DFT results

FeCuBi$_2$O$_6$ in R3, rhombohedral was studied in r2SCAN+U, where its modulus of rigidity equals 57 GPa and its E equals 147 GPa.
Within r2SCAN+rVV10, C$_{11}$H$_8$N$_2$S in P2$_1$, monoclinic is found to have an elastic tensor component C$_{46}$ of 1.4 GPa.
A substitutional Li impurity at the Cd site (Li$_{\mathrm{Cd}}$) in AlCd$_2$AgS$_4$ in I$\bar{4}$2m, tetragonal was studied in r2SCAN with HSE06 band edges (remark: further charges may be stable), where its unpaired electron count at charge 0 equals 1 and its unpaired electron count at charge -1 equals 0.00.
Within r²SCAN, NiC2N2SeS in Cm (remark: doubtful: it includes the strain energy of another functional's geometry) is found to have a formation energy of 0.1 eV/atom.
Ni3Pd7 in C2/m was studied in HSE, where its calculated energy gap equals 0.0 eV.
Within r²SCAN, HfZr5In6 in Immm is found to have an a of 4.435 angstrom, a unit cell dimension b of 8.877 angstrom, a lattice parameter c of 13.31 angstrom, a crystallographic density D$_x$ of 8.386 g/cm3, a mean nearest-neighbor separation of 3.130 angstrom and a minimum interatomic distance of 3.123 angstrom.
Within r2SCAN+U, AgFeV2O7 in P-1 is found to have a net magnetization of 0.0 μB/atom.
Within r²SCAN, Sc7Zr2 in P-31m is found to have a small-sphere absorption in water over the 400–700 nm range of 20 μm²/μm³ and a small-sphere absorption in water over the 700–1350 nm range of 6.0 μm²/μm³.
Within r2SCAN+rVV10, monolayer ZrSe2 on Ga(010) is found to have an ideal work of separation (unrelaxed) of 0.786 J/m², an interlayer spacing at the contact of 2.49 angstrom, a work function Φ of the contact of 4.78 eV and a change in E$_{vac}$ after adding the 2D layer of 0.250 eV.
Within HSE03, the (11$\bar{2}$0) AuMn$_2$C surface in R$\bar{3}$m, rhombohedral (slab thickness = 4.3 Å) (remark: doubtful: it includes the strain energy of another functional's geometry) is found to have a surface energy γ of 1.5 J/m².
Within r2SCAN with HSE06 band edges, a missing O atom (v$_{\mathrm{O}}$) in orthorhombic TiY$_2$O$_5$ (Wyckoff position 4c at (0.27, 0.25, 0.38)) (remark: further charges may be stable) is found to have an unpaired electron count at charge +2 of 0.00, an unpaired electron count at charge +1 of 1 and an unpaired electron count at charge 0 of 0.00.
Ba2ZnIn2 in C2/m was studied in r²SCAN, where its Zn–In nearest-neighbor distance equals 2.83 angstrom, its Ba–Zn nearest-neighbor distance equals 3.49 angstrom and its Ba–In nearest-neighbor distance equals 3.51 angstrom.
Within r²SCAN, the (11$\bar{2}$2) beta-niobium hemicarbide surface in P$\bar{3}$1m, trigonal is found to have a surface energy γ of 2.9 J/m².
Antisite S on the Cd sublattice (S$_{\mathrm{Cd}}$) in Cd$_2$SeS in P3m1, trigonal (1b position, fractional coordinates 1/3, 2/3, 0.48) was studied in HSE, where its (-1/-2) charge transition level above the VBM equals 1.54 eV and its (-1/-2) charge transition level below the CBM equals 0.19 eV.
Within r²SCAN, the (210) Heusler AlTiCo$_2$ surface is found to have a surface energy γ of 2.9 J/m².
AlBiO$_4$ in Cmmm, orthorhombic was studied in r²SCAN, where its slope of E$_g$ versus pressure equals 44.6 meV/GPa, its calculated band gap volume deformation potential equals -8.59 eV, its calculated slope of the minimum direct gap vs. ln(V/V$_0$) equals -8.59 eV and its B equals 193 GPa.